{"compound": "L12 Ni₃Si(100) grown on β-ThCl₄(101)", "method": "r²SCAN+rVV10", "minimum interfacial distance [Å]": 2.24, "interface dipole potential [eV]": 0.170}